Simulation summary

crystal, symmetry, system, method, remark, result, experiment
Y2NiRuGa4, #38, -, r2SCAN, -, ⟨q_Bader⟩(Y) 1.66 e; ⟨q_Bader⟩(Ni) -0.87 e; ⟨q_Bader⟩(Ru) -1.26 e; ⟨q_Bader⟩(Ga) -0.30 e, -
Sr2PtBr8, C2/m, -, r2SCAN+rVV10, -, electron effective mass along b 0.56 mₑ; electron m* (∥ c) 0.58 mₑ, -
AlTi4Se8, #216, -, r2SCAN, -, Al 3p contribution to N(EF) in states per eV per Al atom 0.018; Ti 3d contribution to N(EF) in states per eV per Ti atom 0.52; Se 4p contribution to N(EF) in states per eV per Se atom 0.031, -
AuTi3S6, #148, -, r2SCAN, -, sulfur electric field gradient (Vzz) 4.95 ×10²¹ V/m²; sulfur electric field gradient (EFG) asymmetry parameter 0.10; S quadrupolar coupling magnitude 8.30 MHz; highest pure quadrupole resonance frequency of sulfur 4.16 MHz, -
"amorphous SnO2-Ga2O3-In2O3 (25.2 mol% Ga2O3 and 14.7 mol% In2O3, balance SnO2)", -, -, r2SCAN+rVV10, a learned potential made the glass, ρ 6.22 g/cc, -
sphalerite zinc selenide, -, +1.5% strain applied along the [110] axis, LDA+U, -, minimum optical phonon frequency ω_min at the Γ point (imaginary modes negative) 216.5 1/cm; mean clamped-ion dielectric constant 6.985; static refractive index n(0) averaged over directions 2.643, "unstrained ZnSe (F-43m): electronic permittivity = 5.7, refractive index = 2.62 (average index)"
LaYb2N3, #194, -, r2SCAN, -, mass density 9.75 g/cc; energy above the convex hull of competing phases 186 meV per atom; cohesion energy 5.09 eV per atom; N(EF) 0.67 per eV per atom, -
NdYbS3, #63, temperature: 300 K, r2SCAN, -, 50% thermal conductivity accumulation frequency 48 1/cm; 90% thermal conductivity accumulation frequency 124 1/cm, -
amorphous Al0.54Zr0.2Sr0.16Y0.1O0.7N0.55, -, -, r2SCAN+rVV10, a learned potential made the glass, ρ 4.080 g/cc; Young modulus 126.676 GPa; average cation coordination number 4.925; average distance between bonded atoms 2.137 angstrom; ΔEf -2.478 eV per atom, -
SrRhPtGe2, P4/nmm, -, r2SCAN, -, DOS at EF with SOC 0.40 per eV per atom, -
Ba3Bi2Te2S4, R-3m, (0001) surface, r2SCAN+rVV10, -, surface energy per unit area 0.14 J/m^2, -
nickel arsenide (10-10) (P6_3/mmc) on top of germanium telluride (110) (Fm-3m), -, -, r2SCAN+rVV10, this method failed a lab check: work of separation, W_sep 0.81 J/m^2, -
ordered SrRh2Sn1.5Ge0.5, #115, -, r2SCAN, -, strontium electric field gradient (Vzz) 0.94 ×10²¹ V/m²; strontium electric field gradient (EFG) asymmetry parameter 0.46; Sr quadrupolar coupling magnitude 6.94 MHz; highest pure quadrupole resonance frequency of strontium 1.14 MHz; germanium electric field gradient (Vzz) -5.66 ×10²¹ V/m²; germanium electric field gradient (EFG) asymmetry parameter 0.00, -
SrPdZn2Al, Imm2, -, r2SCAN, -, Im ε_inter at ħω = 3 eV 4.3; Im ε_inter at ħω = 5 eV 4.0, -
Nb3Ru4Al, R-3m, -, r2SCAN, -, ΔHf -0.48 eV per atom, -
Sc3HfFe8, #160, -, r2SCAN, -, rigidity modulus 78.0 GPa; Young modulus 197 GPa; transverse contraction ratio 0.26; mass density 7.25 g/cc; modulus of hydrostatic compression 137 GPa; universal anisotropy 0.12, -